Simulation summary

Calculations on SnGeSi6O16 (space group C2) with SevenNet-0 (machine-learned potential) yield a unit-cell volume of 769.4 Å³, a number of atoms in the cell of 48 and a volume per atom of 16.03 Å³.
Calculations on In5GaAsP2Sb3 (space group Pm) with DFT-PBEsol yield a unit-cell volume (12 atoms) of 352.0 Å³.